hexagonal CsDyS$_2$ (space group P6$_3$/mmc) by Boltzmann equation in r2SCAN -> share of the lattice thermal conductivity that is tunnelling between modes at 300 K by the Boltzmann equation in r2SCAN 2.00 %, ratio of the best direction's lattice thermal conductivity to the worst's at 300 K by the Boltzmann equation in r2SCAN 1.92, lattice thermal conductivity in its worst direction at 300 K by the Boltzmann equation in r2SCAN 2.26 W/(m K), mean width of the phonons, as a share of their frequency, at 300 K by the Boltzmann equation in r2SCAN 1.80 %, mean lattice thermal conductivity in r2SCAN at 300 K 3.66 W/(m K)
monoclinic AuSbBr$_4$ (space group C2/c) by r2SCAN+rVV10 -> field gradient Vzz (Sb) 2.65 ×10²¹ V/m², field gradient's asymmetry (Sb) 0.11, quadrupole coupling size (Sb) 34.8 MHz, highest NQR line (Sb) 10.4 MHz
tetragonal BaRuGe (space group P4/nmm) by r2SCAN+rVV10 -> exfoliation energy 28.6 meV/Å², exfoliation energy 93 meV/atom, layer ionisation energy 2.40 eV, layer electron affinity 2.35 eV
CaY3Pt2 (space group Pmc21) by r²SCAN -> absorption of a small sphere in water (400 to 700 nm) 24 μm²/μm³, absorption of a small sphere in water (700 to 1350 nm) 7.2 μm²/μm³
tetragonal TaNi$_2$Si$_2$ (space group I4/mmm), external pressure of 10 GPa by r²SCAN -> lowest optical phonon at the zone centre (negative if imaginary) 152.0 cm⁻¹
monoclinic Zr$_2$NiIr (space group P2$_1$/m) by r²SCAN -> colour CIELAB (L*) 79, colour CIELAB (a*) -1, colour CIELAB (b*) 6, colour CIELAB (C*) 6
orthorhombic C$_5$H$_{11}$NO$_2$ (space group Pnma) by r2SCAN+rVV10 -> distance to the next valence band 0.00 eV
film of crystalline Ta$_3$Ir on a-Al$_2$O$_3$, with 2 O/nm² at the interface by r2SCAN with HSE06 band edges (remark: a learned potential made the glass; doubtful) -> hole barrier 4.066 eV
tetragonal Y$_3$Pd$_{12}$Bi (space group P4/mmm) by r²SCAN -> states at Fermi level with spin-orbit coupling 0.32 per eV per atom
orthorhombic Pb$_3$CdZn$_2$O$_6$(OH)$_6$ (space group Pnc2) by HSE06 -> calculated band gap 1.57 eV
InB4O7 (space group Pmn21) by r²SCAN -> shear modulus 118 GPa, Young's modulus 278 GPa, Poisson ratio 0.18, density 4.44 g/cm³, hydrostatic bulk modulus 143 GPa, universal anisotropy index 0.16
monoclinic ScHf$_2$Te$_4$ (space group C2/m) by r2SCAN+rVV10 -> electrons per atom (filled shells, Te 5p) 4.4, band centre from the Fermi level (filled shells, Te 5p) -3.74 eV
IrMoO6 (space group P21/c) by r²SCAN -> mean Bader charge (Ir) 2.48 e, mean Bader charge (Mo) 2.88 e, mean Bader charge (O) -0.89 e
tetragonal TaNbRuRh (space group I$\bar{4}$m2) by r²SCAN -> states at the Fermi level per eV per atom of its element (Ta 5d) 1.15, states at the Fermi level per eV per atom of its element (Nb 4d) 1.26, states at the Fermi level per eV per atom of its element (Ru 4d) 0.61, states at the Fermi level per eV per atom of its element (Rh 4d) 0.69
ScPd9Cu2 (space group P4/mmm) by r²SCAN -> calculated band gap 0.00 eV
tetragonal K$_2$HgGeSe$_4$ (space group I$\bar{4}$2m) by DD-RSH-CAM -> calculated widest gap near the Fermi level 2.972 eV, calculated gap between filled and empty levels 2.972 eV
cubic BaZn$_3$As$_3$ (space group Pm$\bar{3}$n) by r²SCAN -> interband ε2 (0.5 eV) 6.7, interband ε2 (0.75 eV) 15, interband ε2 (1 eV) 11, interband ε2 (1.25 eV) 4.3, interband ε2 (1.5 eV) 2.1, interband ε2 (2 eV) 2.9
orthorhombic Ac$_3$Bi$_2$Te (space group Immm) by r2SCAN+rVV10 -> density 8.61 g/cm³, energy above competing phases -3 meV/atom, cohesive energy 4.65 eV/atom, states at Fermi level 0.33 per eV per atom
orthorhombic Y$_2$Ga$_2$Al (space group Immm) by r²SCAN -> width of hyperbolic range 0.00 eV, mean interband ε2 from 800 to 2500 nm 24
orthorhombic CaCuIn$_2$ (space group Cmcm) by r²SCAN -> width of hyperbolic range 0.00 eV, mean interband ε2 from 800 to 2500 nm 33
monoclinic Tl$_4$ThTe$_4$ (space group C2/m) by r2SCAN+rVV10 -> mean Bader basin volume (Tl) 34.0 Å³, mean Bader basin volume (Th) 24.3 Å³, mean Bader basin volume (Te) 41.6 Å³
ferroelectric LiTaO3 (space group R3c), at 15 GPa by r²SCAN -> lowest optical phonon at the zone centre (negative if imaginary) 159.8 cm⁻¹, mean lattice thermal conductivity at 300 K 12.38 W/(m K), lattice thermal conductivity along the c axis at 300 K 15.15 W/(m K), mean lattice thermal conductivity at 300 K with a single isotope of each element 12.42 W/(m K) [experimental value: LiTaO3 (R3c) at ambient pressure: thermal conductivity = 4.2 W/(m K) (single crystal); LiTaO3 (trigonal, R3c) at ambient pressure: thermal conductivity = 4.4 W/(m K)]
monoclinic Sr$_2$MnNbO$_6$ (space group C2/m) by r2SCAN+U shifted to the HSE06 gap -> calculated onset above band gap 0.46 eV, onset of direct absorption at 10 per μm 4.48 eV, direct absorption at 589 nm 0.00 per μm, efficiency of an ideal solar cell 0.5 μm thick by direct absorption 5.8 %
Ca2AgSbO6 (space group P21/m) by r²SCAN -> mean electron effective mass 1.30 electron masses